Computed values

Mg5ZnN4 (space group Pmmn), at 300 K | r²SCAN | κ_L along a in a single 100 nm grain 4.6 W/(m K) | single-grain lattice thermal conductivity κ_l (b axis, 100 nm grain) 4.6 W/(m K) | κ_L along c in a single 100 nm grain 4.2 W/(m K)
BaVO3Cl (space group Pnma), at 600 K | r²SCAN | κ_L along a in a single 100 nm grain 0.81 W/(m K) | single-grain lattice thermal conductivity κ_l (b axis, 100 nm grain) 2.6 W/(m K) | κ_L along c in a single 100 nm grain 0.63 W/(m K)
PrMnGeO5 (space group P-1, #2), 600 K | r2SCAN+U | κ_L along a in a single 100 nm grain 2.0 W/(m K) | single-grain lattice thermal conductivity κ_l (b axis, 100 nm grain) 2.3 W/(m K) | κ_L along c in a single 100 nm grain 2.5 W/(m K)
MnPdAsO6 (space group C2/c, #15), 600 K | r2SCAN+U | κ_L along a in a single 100 nm grain 6.9 W/(m K) | single-grain lattice thermal conductivity κ_l (b axis, 100 nm grain) 5.4 W/(m K) | κ_L along c in a single 100 nm grain 2.9 W/(m K)
ScO2 (space group C2/m, #12), 300 K | r²SCAN | κ_L along a in a single 100 nm grain 18 W/(m K) | single-grain lattice thermal conductivity κ_l (b axis, 100 nm grain) 17 W/(m K) | κ_L along c in a single 100 nm grain 15 W/(m K)
Ca2CdP2 (space group Cmc21), at 300 K | r²SCAN | κ_L along a in a single 100 nm grain 2.4 W/(m K) | single-grain lattice thermal conductivity κ_l (b axis, 100 nm grain) 1.2 W/(m K) | κ_L along c in a single 100 nm grain 1.6 W/(m K)
BaBi6O4(PO4)4 (space group P-1, #2), 300 K | r²SCAN | κ_L along a in a single 100 nm grain 0.92 W/(m K) | single-grain lattice thermal conductivity κ_l (b axis, 100 nm grain) 0.75 W/(m K) | κ_L along c in a single 100 nm grain 0.80 W/(m K)
Sm3MnAlS7 (space group P63), at 600 K | r²SCAN | κ_L along a in a single 100 nm grain 0.78 W/(m K) | single-grain lattice thermal conductivity κ_l (b axis, 100 nm grain) 0.78 W/(m K) | κ_L along c in a single 100 nm grain 1.1 W/(m K)
Cd2ZnS3 (space group Imm2, #44), 300 K | r²SCAN | κ_L along a in a single 100 nm grain 5.4 W/(m K) | single-grain lattice thermal conductivity κ_l (b axis, 100 nm grain) 3.9 W/(m K) | κ_L along c in a single 100 nm grain 4.3 W/(m K)
HfNI (space group R-3m), at 600 K | r2SCAN+rVV10 | κ_L along a in a single 100 nm grain 6.5 W/(m K) | single-grain lattice thermal conductivity κ_l (b axis, 100 nm grain) 6.5 W/(m K) | κ_L along c in a single 100 nm grain 0.37 W/(m K)
FrAuSiS3 (space group C2/m, #12), 300 K | r2SCAN+rVV10 | κ_L along a in a single 100 nm grain 0.55 W/(m K) | single-grain lattice thermal conductivity κ_l (b axis, 100 nm grain) 0.56 W/(m K) | κ_L along c in a single 100 nm grain 0.89 W/(m K)
double perovskite Sr2TbRuO6, 300 K | r²SCAN | κ_L along a in a single 100 nm grain 2.3 W/(m K) | single-grain lattice thermal conductivity κ_l (b axis, 100 nm grain) 2.3 W/(m K) | κ_L along c in a single 100 nm grain 2.3 W/(m K)